DFT results

Within HSE06, a pair made of Ca replacing Y and Si replacing Y in cubic Y<sub>2</sub>O<sub>3</sub> is found to have an E<sub>b</sub> (Fermi level in the middle of the gap, energy released on pairing) of 0.46 eV and an E<sub>b</sub> (neutral pair from neutral constituents, energy released on pairing) of 4.81 eV.
Within HSE06, a pair made of N replacing O and the O vacancy in rutile SnO<sub>2</sub> in P4<sub>2</sub>/mnm, No. 136 is found to have an E<sub>b</sub> (Fermi level in the middle of the gap, energy released on pairing) of 0.40 eV, an E<sub>b</sub> (Fermi level at the conduction band minimum, energy released on pairing) of 0.65 eV and an E<sub>b</sub> (neutral pair from neutral constituents, energy released on pairing) of 1.01 eV.
A pair made of Ca replacing Hf and Lu replacing Hf in baddeleyite-type HfO<sub>2</sub> was studied in HSE06 (remark: the host may rearrange around Ca_Hf–Lu_Hf(-1); the host may rearrange around Ca_Hf(0)), where its E<sub>b</sub> ((Ca<sub>Hf</sub>-Lu<sub>Hf</sub>)<sup>-</sup> from Ca<sub>Hf</sub><sup>0</sup> + Lu<sub>Hf</sub><sup>-</sup>, energy released on pairing) equals 0.43 eV.
Within r2SCAN, a pair made of As replacing Si and Zr replacing Si in alpha-quartz SiO<sub>2</sub> (remark: the host may rearrange around As_Si–Zr_Si(-1)) is found to have an E<sub>b</sub> ((As<sub>Si</sub>-Zr<sub>Si</sub>)<sup>-</sup> from As<sub>Si</sub><sup>-</sup> + Zr<sub>Si</sub><sup>0</sup>, energy released on pairing) of 1.02 eV.
A pair made of C replacing As and S replacing As in GaAs was studied in HSE06, where its E<sub>b</sub> (Fermi level at the valence band maximum, energy released on pairing) equals 0.30 eV, its E<sub>b</sub> (Fermi level in the middle of the gap, energy released on pairing) equals 0.30 eV, its E<sub>b</sub> (Fermi level at the conduction band minimum, energy released on pairing) equals 0.30 eV and its E<sub>b</sub> (neutral pair from neutral constituents, energy released on pairing) equals 1.65 eV.
A pair made of the O vacancy and the O vacancy in baddeleyite (ZrO<sub>2</sub>) was studied in HSE06, where its E<sub>b</sub> ((V<sub>O</sub>-V<sub>O</sub>)<sup>2-</sup> from V<sub>O</sub><sup>-</sup> + V<sub>O</sub><sup>-</sup>, energy released on pairing) equals 0.22 eV.
A pair made of C replacing P and the P vacancy in InP was studied in HSE06, where its E<sub>b</sub> (Fermi level at the valence band maximum, energy released on pairing) equals 0.91 eV, its E<sub>b</sub> (Fermi level in the middle of the gap, energy released on pairing) equals 0.47 eV, its E<sub>b</sub> (Fermi level at the conduction band minimum, energy released on pairing) equals -0.07 eV and its E<sub>b</sub> (neutral pair from neutral constituents, energy released on pairing) equals 1.69 eV.
A pair made of C replacing N and Hf replacing Si in β-Si<sub>3</sub>N<sub>4</sub> in P6<sub>3</sub>/m, No. 176 was studied in HSE06 (remark: some electrons of C_N–Hf_Si(-2) may be the host's own), where its E<sub>b</sub> ((C<sub>N</sub>-Hf<sub>Si</sub>)<sup>2-</sup> from C<sub>N</sub><sup>-</sup> + Hf<sub>Si</sub><sup>-</sup>, energy released on pairing) equals -0.93 eV.
A pair made of F replacing O and Y replacing Zr in ZrSiO<sub>4</sub> in I4<sub>1</sub>/amd, No. 141 was studied in PBE0, where its E<sub>b</sub> ((F<sub>O</sub>-Y<sub>Zr</sub>)<sup>+</sup> from F<sub>O</sub><sup>+</sup> + Y<sub>Zr</sub><sup>0</sup>, energy released on pairing) equals 0.30 eV and its E<sub>b</sub> ((F<sub>O</sub>-Y<sub>Zr</sub>)<sup>0</sup> from F<sub>O</sub><sup>+</sup> + Y<sub>Zr</sub><sup>-</sup>, energy released on pairing) equals 0.56 eV.
Within r2SCAN, a pair made of Al on a lattice site and Sb on a lattice site in Ge is found to have an E<sub>b</sub> ((Al<sub>Ge</sub>-Sb<sub>Ge</sub>)<sup>0</sup> from Al<sub>Ge</sub><sup>-</sup> + Sb<sub>Ge</sub><sup>+</sup>, energy released on pairing) of 0.41 eV.
A pair made of F in an interstitial position and F in an interstitial position in 4H-SiC was studied in HSE06 (remark: the host may rearrange around F_i–F_i(+2)), where its E<sub>b</sub> (Fermi level at the valence band maximum, energy released on pairing) equals 1.38 eV.
Within HSE06, a pair made of Al replacing Zn and F replacing O in ZnO is found to have an E<sub>b</sub> ((Al<sub>Zn</sub>-F<sub>O</sub>)<sup>2+</sup> from Al<sub>Zn</sub><sup>+</sup> + F<sub>O</sub><sup>+</sup>, energy released on pairing) of -0.80 eV.
A pair made of Zn replacing Ga and the P vacancy in GaP was studied in HSE06 (remark: v_P can rearrange into a lower defect), where its E<sub>b</sub> (Fermi level at the valence band maximum, energy released on pairing) equals 1.44 eV, its E<sub>b</sub> (Fermi level in the middle of the gap, energy released on pairing) equals 0.86 eV and its E<sub>b</sub> (neutral pair from neutral constituents, energy released on pairing) equals 2.16 eV.
Within r2SCAN, a pair made of N replacing O and Zr replacing Sc in bixbyite Sc<sub>2</sub>O<sub>3</sub> is found to have an E<sub>b</sub> ((N<sub>O</sub>-Zr<sub>Sc</sub>)<sup>3+</sup> from N<sub>O</sub><sup>2+</sup> + Zr<sub>Sc</sub><sup>+</sup>, energy released on pairing) of -0.65 eV, an E<sub>b</sub> ((N<sub>O</sub>-Zr<sub>Sc</sub>)<sup>2+</sup> from N<sub>O</sub><sup>+</sup> + Zr<sub>Sc</sub><sup>+</sup>, energy released on pairing) of -0.21 eV, an E<sub>b</sub> ((N<sub>O</sub>-Zr<sub>Sc</sub>)<sup>+</sup> from N<sub>O</sub><sup>0</sup> + Zr<sub>Sc</sub><sup>+</sup>, energy released on pairing) of 0.09 eV, an E<sub>b</sub> ((N<sub>O</sub>-Zr<sub>Sc</sub>)<sup>0</sup> from N<sub>O</sub><sup>-</sup> + Zr<sub>Sc</sub><sup>+</sup>, energy released on pairing) of 0.60 eV and an E<sub>b</sub> ((N<sub>O</sub>-Zr<sub>Sc</sub>)<sup>2-</sup> from N<sub>O</sub><sup>-</sup> + Zr<sub>Sc</sub><sup>-</sup>, energy released on pairing) of 0.09 eV.
Within HSE06, a pair made of Si replacing La and the La vacancy in hexagonal La<sub>2</sub>O<sub>3</sub> (remark: the host may rearrange around Si_La–v_La(+1); Si_La–v_La can rearrange into a lower defect; the host may rearrange around v_La(0)) is found to have an E<sub>b</sub> ((Si<sub>La</sub>-V<sub>La</sub>)<sup>+</sup> from Si<sub>La</sub><sup>+</sup> + V<sub>La</sub><sup>0</sup>, energy released on pairing) of 0.65 eV.
A pair made of F replacing O and Sc replacing Mg in MgO was studied in r2SCAN, where its E<sub>b</sub> ((F<sub>O</sub>-Sc<sub>Mg</sub>)<sup>2+</sup> from F<sub>O</sub><sup>+</sup> + Sc<sub>Mg</sub><sup>+</sup>, energy released on pairing) equals -0.71 eV and its E<sub>b</sub> ((F<sub>O</sub>-Sc<sub>Mg</sub>)<sup>+</sup> from F<sub>O</sub><sup>+</sup> + Sc<sub>Mg</sub><sup>0</sup>, energy released on pairing) equals 0.04 eV.